Simulation summary

silicon(IV) oxide (C222₁, No. 20) by PET-OMAD-S (machine-learned potential) -> conventional cell volume (Z = 8) 368.0 Å³
Co₅RuAl₆ (Cmmm, No. 65) by PET-OMat-S (machine-learned potential) -> unit-cell volume (24 atoms) 286.8 Å³
potassium metatantalate (C2/c, No. 15) by MACE-MPA-0+D3(BJ) (machine-learned potential) -> unit-cell volume 650.9 Å³, number of atoms in the cell 40
Sc₂Zr₂Ag (I4/mmm, No. 139) by PBEsol -> volume of the conventional unit cell (Z = 2) 212.0 Å³
Mg₂HgZnTe₄ (P4̄m2, No. 115) by optB88-vdW -> volume of the conventional unit cell 265.0 Å³, number of formula units Z 1
SrRu₂O₆ (P6₃/mcm, No. 193) by LDA -> volume of the conventional unit cell (18 atoms) 233.4 Å³
V₆Mo₅Sb (Immm, No. 71) by r2SCAN -> unit cell volume 352.8 Å³, number of atoms in the cell 24, volume per atom 14.70 Å³
BaEuH₂Br₂ (P4mm, No. 99) by r2SCAN -> unit cell volume (6 atoms) 139.1 Å³, volume per atom 23.18 Å³
MgGa₂Te₄ (R3̄m, No. 166) by r²SCAN+D3(BJ) -> unit cell volume (hexagonal axes) 643.9 Å³, number of formula units Z 3
C₁₃H₈I₂O (Ccc2, No. 37) by r²SCAN+rVV10 -> unit-cell volume 1187 Å³, number of atoms in the cell 96, volume per atom 12.36 Å³
Hg₂SnSe₄ (I4̄, No. 82) by r²SCAN+rVV10 -> unit-cell volume 394.2 Å³, number of atoms in the cell 14
La₂GaTe (P4/mmm, No. 123) by r2SCAN -> cell volume V (4 atoms) 131.7 Å³
Eu₂Ir₃Ga₉ (Cmcm, No. 63) by PBE+U -> volume of the unit cell (Z = 4) 995.7 Å³
RbLaSeTe (R3m, No. 160) by LDA -> unit cell volume (hexagonal axes) 417.0 Å³, number of atoms in the cell 12
filled skutterudite PrRu₄As₁₂ by r2SCAN -> conventional cell volume 623.2 Å³, number of atoms in the cell 34
MgBePb₂As₄ (I4̄, No. 82) by mBEEF -> cell volume V (16 atoms) 415.4 Å³
Li₃Mn₅N₈ (R3̄m, No. 166) by r2SCAN -> unit cell volume (hexagonal axes, 48 atoms) 409.4 Å³
W (Im-3m) by LDA -> unit cell volume (2 atoms) 30.82 Å³
Sr₃Nb₂O₈ (R3̄m, No. 166) by r2SCAN -> unit cell volume (hexagonal axes, Z = 3) 611.5 Å³, volume per atom 15.68 Å³
InAl₂P₃ (I4̄m2, No. 119) by r2SCAN -> unit cell volume 265.0 Å³, number of formula units Z 2
molybdenum diphosphide (C2/m, No. 12) by r2SCAN -> cell volume V 175.7 Å³, number of atoms in the cell 12
wurtzite zinc monoselenide by MACE-MPA-0 (machine-learned potential) -> cell volume V 95.23 Å³, number of atoms in the cell 4, volume per atom 23.81 Å³
CsFeBP₃O₁₁ (Pnma, No. 62) by r²SCAN+U -> unit cell volume 938.4 Å³, number of formula units Z 4
C₃H₇NO₂ (P1̄, No. 2) by HSE06+D3 (remark: doubtful: two programs disagree under rVV10) -> cell volume V (Z = 2) 233.9 Å³